## TlMnScF6 (#149)
r²SCAN+U results
effective mass of holes in the a–b plane: 8.5 m_e
mh* (∥ c): 5.3 m_e

## Sr4Cu2O7 (#14), free holes
r²SCAN + SOC results
remark: The undoped crystal's own electrons and holes change the coefficient by 10 μV/K or more up to 10¹⁹ per cm³ at 900 K, and the second set's often at heavier doping and lower temperature too. Those values hang on the gap, and on giving electrons and holes the same relaxation time. r2SCAN usually makes a gap too narrow
peak thermoelectric power factor per relaxation time at 300 K: 6.8 ×10¹⁰ W/(m K² s)

## CaSn2Se4 (#63)
r²SCAN+rVV10 results
unscreened free-carrier plasma energy ħω_p: 1.77 eV
minimum Drude plasma frequency over polarization directions: 0.91 eV
ħω of the lowest plasmon: 1.22 eV
transparency bandwidth above the plasmon resonance: 0.00 eV
total solar absorptance of an opaque surface: 65 %
visible transmittance T_vis at a film thickness of 10 nm: 49 %

## RbNpTiO5 (#15)
r²SCAN+U results
shortest Ti–O bond length: 1.80 Å
shortest Np–O bond length: 2.08 Å
shortest Rb–O bond length: 2.75 Å

## Cu2Sn3SiN4 (#6)
r²SCAN+rVV10 results
mass per unit volume: 4.92 g/cm³
signed distance to the hull of all other phases (positive above): 168 meV/atom
cohesion energy: 4.43 eV per atom
total DOS at the Fermi energy: 0.19 per eV per atom

## Ni7Ir (#123)
MGGAC results
mean density of states in a window of roughly ±0.2 eV centred on EF: 1.185 states/eV per atom
spin polarization ratio near the Fermi energy: -62.53 %
max. atomic spin moment ms: 0.818 μB

## SbSeI (Pnma)
HSE06 + SOC results
intrinsic σ/τ along the a axis at 900 K: 7.8e-05 ×10¹⁸ per Ω m s
intrinsic b-axis conductivity normalised by the relaxation time τ at 900 K: 0.00051 ×10¹⁸ per Ω m s
intrinsic c-axis conductivity per unit relaxation time (σc/τ) at T = 900 K: 0.00021 ×10¹⁸ per Ω m s

## Na8GeAs4 (#227), point defect As(i), at the chemical potential limit most favorable to the defect
r²SCAN with HSE06 band edges results
energy of defect formation with the Fermi level at the gap centre: 0.90 eV